Calculated properties

Task: estimate the rev-vdW-DF2 result for the thallium lead iodide TlPbI<sub>3</sub> (Cmcm).
Answer: conventional cell volume 822.2 Å³, number of formula units Z 4 and volume per atom 41.11 Å³

Task: estimate the PBEsol result for MgZn<sub>3</sub>S<sub>2</sub>Se<sub>2</sub> (Pm).
Answer: volume of the conventional unit cell (8 atoms) 173.0 Å³

Q: What does LDA give for Sm-type Li?
A: The cell volume (hexagonal axes) is 166.8 Å³ and the number of atoms in the cell is 9.

Q: What does r²SCAN give for the cobalt niobium silicide Co<sub>2</sub>NbSi<sub>2</sub> (I4/mmm)?
A: The cell volume (10 atoms) is 125.7 Å³ and the volume per atom is 12.57 Å³.

Q: What does r2SCAN+D3(BJ) give for intermetallic NbMo<sub>4</sub>PtAl<sub>2</sub> (Pm)?
A: The unit cell volume is 122.4 Å³ and the number of atoms in the cell is 8.

Q: What does PBEsol give for intermetallic Nb<sub>2</sub>AlGa (F222)?
A: The volume of the conventional unit cell (32 atoms) is 524.5 Å³.

Q: What does r²SCAN give for intermetallic MnPdCo<sub>6</sub> (P-6m2)?
A: The volume of the conventional unit cell is 94.22 Å³ and the number of formula units Z is 1.

Q: What does HSE06 give for intermetallic CoAg<sub>7</sub> (Fm-3m) (remark: not the ground state)?
A: The unit cell volume (Z = 4) is 551.0 Å³ and the volume per atom is 17.22 Å³.

Task: estimate the HISS+SOC result for SrCO3 (C2/m).
Answer: unit cell volume (Z = 4) 268.3 Å³

Q: What does r²SCAN give for UPdGe (Pnma)?
A: The unit-cell volume is 241.8 Å³ and the number of formula units Z is 4.

Task: estimate the SevenNet-0 (machine-learned potential) result for Cd<sub>2</sub>SSe (P-4m2).
Answer: cell volume 112.3 Å³ and number of atoms in the cell 4

Q: What does r²SCAN give for intermetallic WNi<sub>5</sub>Cu<sub>3</sub> (Amm2)?
A: The cell volume (36 atoms) is 406.1 Å³ and the volume per atom is 11.28 Å³.

Task: estimate the PET-OMat-S (machine-learned potential) result for the vanadium niobium oxide VNbO<sub>4</sub> (I-4m2).
Answer: cell volume 155.0 Å³, number of formula units Z 2 and volume per atom 12.91 Å³

Task: estimate the PBEsol result for Lu<sub>2</sub>NBi (P4/nmm).
Answer: unit-cell volume 170.2 Å³ and number of atoms in the cell 8

Q: What does r2SCAN+rVV10 give for PbPoSe<sub>3</sub> (R3m)?
A: The conventional cell volume (hexagonal axes) is 438.9 Å³ and the number of formula units Z is 3.

Task: estimate the TPSSh result for the niobium osmium arsenide NbOsAs (F-43m).
Answer: unit cell volume 212.9 Å³ and number of atoms in the cell 12

Q: What does SevenNet-l3i5 (machine-learned potential) give for Mg2TiO4 (I-42d)?
A: The volume of the unit cell (28 atoms) is 365.0 Å³.

Q: What does PBEsol give for Cd<sub>2</sub>Mg<sub>2</sub>S<sub>3</sub>Se (Cm)?
A: The unit cell volume (16 atoms) is 392.6 Å³.

Q: What does r2SCAN+rVV10 give for the titanium nitride TiN?
A: The volume of the unit cell (Z = 4) is 75.87 Å³.

Task: estimate the LDA result for the sodium gallium sulfide NaGaS<sub>2</sub> (P-3m1).
Answer: volume of the conventional unit cell (Z = 1) 70.91 Å³ and volume per atom 17.73 Å³

Q: What does PW91 give for A15 Nb<sub>3</sub>Ir?
A: The unit cell volume (Z = 2) is 139.6 Å³ and the volume per atom is 17.45 Å³.

Task: estimate the PBEsol result for ScTeH (P-6m2).
Answer: unit cell volume (Z = 1) 47.98 Å³

Q: What does CHGNet 0.3.0 (machine-learned potential) give for the magnesium zinc fluoride MgZn<sub>2</sub>F<sub>6</sub> (P-31m)?
A: The conventional cell volume is 105.8 Å³ and the number of atoms in the cell is 9.

Q: What does r²SCAN give for Ba2HgTeO6 (Fm-3m)?
A: The unit cell volume (40 atoms) is 606.4 Å³.

Task: estimate the r2SCAN+rVV10 result for Pb2SeBr2 (P-3m1).
Answer: unit cell volume 163.0 Å³, number of formula units Z 1 and volume per atom 32.59 Å³

Task: estimate the PBEsol result for GeO<sub>2</sub> (I4<sub>1</sub>/amd).
Answer: cell volume V 126.1 Å³, number of formula units Z 4 and volume per atom 10.51 Å³

Task: estimate the PET-MAD-S 1.6 (machine-learned potential) result for the lithium strontium phosphide LiSrP (P6<sub>3</sub>/mmc).
Answer: cell volume V 133.4 Å³ and number of atoms in the cell 6

Q: What does PBEsol give for MgHg2Pb2Te5 (Imm2)?
A: The cell volume V is 772.4 Å³ and the number of formula units Z is 2.

Q: What does MACE-MPA-0 (machine-learned potential) give for intermetallic InBi (Immm)?
A: The cell volume (Z = 2) is 122.4 Å³.

Task: estimate the PBEsol result for the rubidium gold bromide Rb<sub>4</sub>AuBr<sub>3</sub> (Cmmm).
Answer: volume of the conventional unit cell 645.1 Å³ and number of atoms in the cell 16

Task: estimate the r2SCAN+D3(BJ) result for Cu<sub>2</sub>In<sub>2</sub>O<sub>2</sub>SSe (P4mm).
Answer: unit cell volume (Z = 1) 121.4 Å³

Q: What does MACE-MPA-0+D3(BJ) (machine-learned potential) give for Zn<sub>2</sub>NCl (Pna2<sub>1</sub>)?
A: The unit cell volume is 269.2 Å³ and the number of atoms in the cell is 16.